Computed values

| crystal | symmetry | system | functional | result | measured |
|---|---|---|---|---|---|
| Y3PdZn | Fmmm, orthorhombic | - | DFT-r2SCAN | convex hull distance ΔE_hull 78 meV per atom; atomization energy per atom 4.04 eV atom⁻¹; density of states at the Fermi energy 0.71 per eV per atom; unenhanced Sommerfeld coefficient γ 8.35 mJ/(mol K²); ρ 5.97 g cm⁻³ | - |
| BaLaNi2As2 | P-3m1 | - | DFT-r2SCAN | convex hull distance ΔE_hull 44 meV per atom; atomization energy per atom 4.52 eV atom⁻¹; density of states at the Fermi energy 0.33 per eV per atom; unenhanced Sommerfeld coefficient γ 4.68 mJ/(mol K²); ρ 6.77 g cm⁻³ | - |
| ScZr3Pd4 | I4/mmm, tetragonal | - | DFT-r2SCAN | convex hull distance ΔE_hull 77 meV per atom; atomization energy per atom 5.35 eV atom⁻¹; density of states at the Fermi energy 0.82 per eV per atom; unenhanced Sommerfeld coefficient γ 15.36 mJ/(mol K²); ρ 8.38 g cm⁻³ | - |
| NbWB2 | P-1 | - | PBEsol+DMFT | linear specific heat coefficient γ 4.188 mJ/(mol K²) | - |
| CoIn6Bi2 | P-62m, hexagonal | - | PBEsol+DMFT | linear specific heat coefficient γ 14.418 mJ/(mol K²) | - |
| Sn6SeS5 | C2/m, monoclinic | - | r2SCAN+rVV10 | convex hull distance ΔE_hull 86 meV per atom; atomization energy per atom 3.67 eV atom⁻¹; density of states at the Fermi energy 0.002 per eV per atom; unenhanced Sommerfeld coefficient γ 0.06 mJ/(mol K²); ρ 5.37 g cm⁻³; SOC-corrected formation energy -0.418 eV atom⁻¹ | - |
| MnGa2MoO6 | C2/c, monoclinic | - | r2SCAN+U | phonon entropy at 50 K 10 J/(mol K); phonon entropy at 100 K 42 J/(mol K); phonon entropy at 200 K 120 J/(mol K); phonon entropy at 298 K 188 J/(mol K); phonon entropy at 600 K 337 J/(mol K); phonon entropy at 1000 K 458 J/(mol K) | - |
| Sc6Sb3As2Se | C2/m, monoclinic | - | DFT-r2SCAN | convex hull distance ΔE_hull 27 meV per atom; atomization energy per atom 4.74 eV atom⁻¹; density of states at the Fermi energy 0.23 per eV per atom; unenhanced Sommerfeld coefficient γ 6.5 mJ/(mol K²); ρ 5.23 g cm⁻³; SOC-corrected formation energy -1.397 eV atom⁻¹ | - |
| Hf4Pd3Pt | Pm, monoclinic | - | DFT-r2SCAN | convex hull distance ΔE_hull 12 meV per atom; atomization energy per atom 6.24 eV atom⁻¹; density of states at the Fermi energy 0.66 per eV per atom; unenhanced Sommerfeld coefficient γ 12.48 mJ/(mol K²); ρ 13.76 g cm⁻³; SOC-corrected formation energy -0.812 eV atom⁻¹ | - |
| Pt3Ni | Pmmm, orthorhombic | (110) face, 4.4 Å film | PBEsol+DMFT | linear specific heat coefficient γ 30.348 mJ/(mol K²) | - |
| Mo5Al22 | Fdd2, orthorhombic | - | DFT-r2SCAN | convex hull distance ΔE_hull 7 meV per atom; atomization energy per atom 4.25 eV atom⁻¹; density of states at the Fermi energy 0.14 per eV per atom; unenhanced Sommerfeld coefficient γ 8.9 mJ/(mol K²); ρ 4.35 g cm⁻³ | - |
| scandium oxysulphide (Sc2O2S) | P-3m1, trigonal | - | PET-OMAD-S (machine-learned potential) | S at 298.15 K 92.75 J/(mol K) | Sc2O2S (hexagonal, P63/mmc): standard entropy 90.8 J/(mol K) (298 K) |